Q: What does r²SCAN give for Al2 Fe1 Ni1 (space group P4/mmm)?
A: The electric field gradient Vzz at Fe is 2.55 ×10²¹ V/m², the Fe-site field-gradient asymmetry parameter is 0.00, the electric field gradient Vzz at Ni is -1.78 ×10²¹ V/m², the Ni-site field-gradient asymmetry parameter is 0.00, the absolute value of the nuclear quadrupole coupling constant of nickel is 6.99 MHz and the highest ν_NQR(Ni) is 3.49 MHz.

Task: estimate the MACE-MPA-0 (machine-learned potential) result for Al1 Bi2 O6 Ru1 (space group R-3) ((0001)-plane biaxial strain: +1.5%).
Answer: energy relative to the unstrained structure 4.738 meV/atom and mean in-plane stress (negative in compression) 4.123 GPa

Q: What does r2SCAN+rVV10 give for Cs3 Dy1 Tb2 Te6 (space group C2/m)?
A: The effective electron mass in the b direction is 0.40 m₀, the electron effective mass me* along the a direction is 0.40 m₀ and the out-of-plane (⊥ ab) electron effective mass m* is 0.59 m₀.

Task: estimate the r2SCAN+rVV10 result for Al1 In4 S6 (space group Cc) (remark: metallic, and in good metals electrons carry most of the heat).
Answer: Pugh ratio (K/G) 2.66, longitudinal sound velocity 3.59 km/s, speed of sound (transverse waves) 1.80 km/s, mean sound velocity vm 2.01 km/s, ΘD 204 K and minimum lattice thermal conductivity κ_min 0.46 W/(m·K)

Q: What does r2SCAN+U+rVV10 give for Br6 Cl2 Fe2 Sn1 (space group P-3)?
A: The distance to the convex hull is 173 meV/atom, the crystallographic density Dx is 3.43 g/cm^3 and the formation energy per atom including spin-orbit coupling is -0.721 eV atom⁻¹.

Task: estimate the r2SCAN+rVV10 result for a-ZTO (Sn:Zn = 80:20) (remark: a learned potential made the glass; this method failed its lab check; its conductivities tend to be low).
Answer: κAF at 100 K 0.440 W/(m·K), κAF at 150 K 0.588 W/(m·K), κAF at 200 K 0.692 W/(m·K), κAF at 250 K 0.765 W/(m·K), κAF at 400 K 0.880 W/(m·K) and κAF at 500 K 0.915 W/(m·K)

Task: estimate the HSE result for KPuGeS3 (space group P21/m).
Answer: calculated direct band gap 1.53 eV

Q: What does r²SCAN give for CsAs2Se4 (space group P-1)?
A: The r2SCAN band gap without spin-orbit coupling is 1.45 eV.